Simulation summary

| Formula | Symmetry | Case | Functional | Remark | Result |
|---|---|---|---|---|---|
| α-P3N5 | C2/c | hole carriers | r2SCAN + spin-orbit coupling | - | Seebeck coefficient at 600 K (doping 1e+18 per cm³) 599 μV/K; Seebeck coefficient at 600 K (doping 1e+19 per cm³) 402 μV/K; Seebeck coefficient at 600 K (doping 1e+20 per cm³) 215 μV/K |
| CsMgI3 | P63/mmc | hole carriers | HSE06 + spin-orbit coupling | - | Seebeck coefficient at 600 K (doping 1e+18 per cm³) 718 μV/K; Seebeck coefficient at 600 K (doping 1e+19 per cm³) 520 μV/K; Seebeck coefficient at 600 K (doping 1e+20 per cm³) 326 μV/K; Seebeck coefficient at 600 K (doping 1e+21 per cm³) 157 μV/K |
| CaAl2O4 | P21/m | hole carriers | r2SCAN + spin-orbit coupling | - | Seebeck coefficient at 600 K (doping 1e+18 per cm³) 669 μV/K; Seebeck coefficient at 600 K (doping 1e+19 per cm³) 471 μV/K; Seebeck coefficient at 600 K (doping 1e+20 per cm³) 275 μV/K; Seebeck coefficient at 600 K (doping 1e+21 per cm³) 110 μV/K |
| Ba4Zr3S10 | I4/mmm | holes | r2SCAN + spin-orbit coupling | The undoped crystal's own electrons and holes change the coefficient by 10 μV/K or more up to 10¹⁸ per cm³ at 600 K and up to 10¹⁹ at 900 K, and the second set's often at heavier doping and lower temperature too. Those values, of which some even have their sign reversed, hang on the gap, and on giving electrons and holes the same relaxation time. r2SCAN usually makes a gap too narrow. HSE06 gives these bands a gap of 1.18 eV | Seebeck coefficient at 600 K (doping 1e+18 per cm³) 628 μV/K; Seebeck coefficient at 600 K (doping 1e+19 per cm³) 538 μV/K; Seebeck coefficient at 600 K (doping 1e+20 per cm³) 342 μV/K; Seebeck coefficient at 600 K (doping 1e+21 per cm³) 147 μV/K |
| Cd5OS4 | I-4m2 | hole carriers | r2SCAN + spin-orbit coupling | The undoped crystal's own electrons and holes change the coefficient by 10 μV/K or more up to 10¹⁸ per cm³ at 900 K, and the second set's often at heavier doping and lower temperature too. Those values hang on the gap, and on giving electrons and holes the same relaxation time. r2SCAN usually makes a gap too narrow | Seebeck coefficient at 600 K (doping 1e+18 per cm³) 715 μV/K; Seebeck coefficient at 600 K (doping 1e+19 per cm³) 516 μV/K; Seebeck coefficient at 600 K (doping 1e+20 per cm³) 319 μV/K; Seebeck coefficient at 600 K (doping 1e+21 per cm³) 135 μV/K |
| W3Te2Se4 | P-6m2 | n-type conduction | r2SCAN + spin-orbit coupling | The undoped crystal's own electrons and holes change the coefficient by 10 μV/K or more up to 10¹⁸ per cm³ at 600 K and up to 10¹⁹ at 900 K, and the second set's often at heavier doping and lower temperature too. Those values hang on the gap, and on giving electrons and holes the same relaxation time. r2SCAN usually makes a gap too narrow. HSE06 gives these bands a gap of 0.77 eV | Seebeck coefficient at 600 K (doping 1e+18 per cm³) -512 μV/K; Seebeck coefficient at 600 K (doping 1e+19 per cm³) -410 μV/K; Seebeck coefficient at 600 K (doping 1e+20 per cm³) -219 μV/K; Seebeck coefficient at 600 K (doping 1e+21 per cm³) -83 μV/K |
| 8H-ZnS | P63mc | hole carriers | r2SCAN + spin-orbit coupling | - | Seebeck coefficient at 600 K (doping 1e+18 per cm³) 667 μV/K; Seebeck coefficient at 600 K (doping 1e+19 per cm³) 470 μV/K; Seebeck coefficient at 600 K (doping 1e+20 per cm³) 277 μV/K |
| CaCu4As2 | R-3m | n-type conduction | r2SCAN + spin-orbit coupling | The undoped crystal's own electrons and holes change the coefficient by 10 μV/K or more up to 10²¹ per cm³ at 300 K, up to 10²¹ at 600 K and up to 10²¹ at 900 K, and the second set's often at heavier doping and lower temperature too. Those values hang on the overlap, and on giving electrons and holes the same relaxation time. r2SCAN can close a real gap. HSE06 gives these bands no gap | Seebeck coefficient at 600 K (doping 1e+18 per cm³) -18 μV/K; Seebeck coefficient at 600 K (doping 1e+19 per cm³) -18 μV/K; Seebeck coefficient at 600 K (doping 1e+20 per cm³) -18 μV/K; Seebeck coefficient at 600 K (doping 1e+21 per cm³) -13 μV/K |
| HfSnS3 | Pnma | n-type conduction | r2SCAN + spin-orbit coupling | - | Seebeck coefficient at 600 K (doping 1e+18 per cm³) -651 μV/K; Seebeck coefficient at 600 K (doping 1e+19 per cm³) -453 μV/K; Seebeck coefficient at 600 K (doping 1e+20 per cm³) -256 μV/K; Seebeck coefficient at 600 K (doping 1e+21 per cm³) -71 μV/K |
| RbLi2(NH2)3 | Cmcm | electrons | r2SCAN + spin-orbit coupling | - | Seebeck coefficient at 600 K (doping 1e+18 per cm³) -492 μV/K; Seebeck coefficient at 600 K (doping 1e+19 per cm³) -296 μV/K; Seebeck coefficient at 600 K (doping 1e+20 per cm³) -123 μV/K |
| B2 CdO | - | n-type conduction | HSE06 + spin-orbit coupling | - | Seebeck coefficient at 600 K (doping 1e+18 per cm³) -10 μV/K; Seebeck coefficient at 600 K (doping 1e+19 per cm³) -13 μV/K; Seebeck coefficient at 600 K (doping 1e+20 per cm³) -32 μV/K |
| Ba2TaN3 | C2/c | hole carriers | r2SCAN + spin-orbit coupling | - | Seebeck coefficient at 600 K (doping 1e+18 per cm³) 784 μV/K; Seebeck coefficient at 600 K (doping 1e+19 per cm³) 585 μV/K; Seebeck coefficient at 600 K (doping 1e+20 per cm³) 387 μV/K; Seebeck coefficient at 600 K (doping 1e+21 per cm³) 194 μV/K |
| CsBrF6 | R-3 | hole carriers | r2SCAN + spin-orbit coupling | The holes are so heavy that they may hop rather than move in bands, which the calculation assumes | Seebeck coefficient at 600 K (doping 1e+18 per cm³) 834 μV/K; Seebeck coefficient at 600 K (doping 1e+19 per cm³) 635 μV/K; Seebeck coefficient at 600 K (doping 1e+20 per cm³) 436 μV/K; Seebeck coefficient at 600 K (doping 1e+21 per cm³) 235 μV/K |
| Sr3WO6 | C2/m | hole carriers | r2SCAN + spin-orbit coupling | - | Seebeck coefficient at 600 K (doping 1e+18 per cm³) 793 μV/K; Seebeck coefficient at 600 K (doping 1e+19 per cm³) 595 μV/K; Seebeck coefficient at 600 K (doping 1e+20 per cm³) 399 μV/K; Seebeck coefficient at 600 K (doping 1e+21 per cm³) 219 μV/K |
| Na3VO3S | R3c | hole carriers | HSE06 + spin-orbit coupling | The holes are so heavy that they may hop rather than move in bands, which the calculation assumes | Seebeck coefficient at 600 K (doping 1e+18 per cm³) 826 μV/K; Seebeck coefficient at 600 K (doping 1e+19 per cm³) 627 μV/K; Seebeck coefficient at 600 K (doping 1e+20 per cm³) 429 μV/K; Seebeck coefficient at 600 K (doping 1e+21 per cm³) 230 μV/K |
| Ca2MoO5 | C2 | hole carriers | HSE06 + spin-orbit coupling | - | Seebeck coefficient at 600 K (doping 1e+18 per cm³) 767 μV/K; Seebeck coefficient at 600 K (doping 1e+19 per cm³) 568 μV/K; Seebeck coefficient at 600 K (doping 1e+20 per cm³) 371 μV/K; Seebeck coefficient at 600 K (doping 1e+21 per cm³) 180 μV/K |
| Ca3V2O8 | C2/m | n-type conduction | HSE06 + spin-orbit coupling | - | Seebeck coefficient at 600 K (doping 1e+18 per cm³) -742 μV/K; Seebeck coefficient at 600 K (doping 1e+19 per cm³) -544 μV/K; Seebeck coefficient at 600 K (doping 1e+20 per cm³) -347 μV/K; Seebeck coefficient at 600 K (doping 1e+21 per cm³) -160 μV/K |
| CdZn2S3 | Cc | n-type conduction | r2SCAN + spin-orbit coupling | - | Seebeck coefficient at 600 K (doping 1e+18 per cm³) -369 μV/K; Seebeck coefficient at 600 K (doping 1e+19 per cm³) -183 μV/K; Seebeck coefficient at 600 K (doping 1e+20 per cm³) -58 μV/K |
| Rb2MgH4 | Pnma | hole carriers | r2SCAN + spin-orbit coupling | - | Seebeck coefficient at 600 K (doping 1e+18 per cm³) 734 μV/K; Seebeck coefficient at 600 K (doping 1e+19 per cm³) 536 μV/K; Seebeck coefficient at 600 K (doping 1e+20 per cm³) 338 μV/K; Seebeck coefficient at 600 K (doping 1e+21 per cm³) 145 μV/K |
| La2AuP2O | C2/m | holes | HSE06 + spin-orbit coupling | - | Seebeck coefficient at 600 K (doping 1e+18 per cm³) -29 μV/K; Seebeck coefficient at 600 K (doping 1e+19 per cm³) 104 μV/K; Seebeck coefficient at 600 K (doping 1e+20 per cm³) 141 μV/K |
| BaCaGeO4 | P21/m | holes | r2SCAN + spin-orbit coupling | - | Seebeck coefficient at 600 K (doping 1e+18 per cm³) 752 μV/K; Seebeck coefficient at 600 K (doping 1e+19 per cm³) 554 μV/K; Seebeck coefficient at 600 K (doping 1e+20 per cm³) 355 μV/K; Seebeck coefficient at 600 K (doping 1e+21 per cm³) 150 μV/K |
| OsSi2 | C2/m | hole carriers | r2SCAN + spin-orbit coupling | The undoped crystal's own electrons and holes change the coefficient by 10 μV/K or more up to 10²⁰ per cm³ at 300 K, up to 10²⁰ at 600 K and up to 10²¹ at 900 K, and the second set's often at heavier doping and lower temperature too. Those values hang on the overlap, and on giving electrons and holes the same relaxation time. HSE06 gives these bands a gap of 0.24 eV | Seebeck coefficient at 600 K (doping 1e+18 per cm³) 42 μV/K; Seebeck coefficient at 600 K (doping 1e+19 per cm³) 44 μV/K; Seebeck coefficient at 600 K (doping 1e+20 per cm³) 57 μV/K; Seebeck coefficient at 600 K (doping 1e+21 per cm³) 69 μV/K |